Sr2Fe2MnCoSi4 (No. 21); r²SCAN (remark: doubtful: the cell isn't fully relaxed); unit cell volume: 352.5 Å³; number of atoms in the cell: 20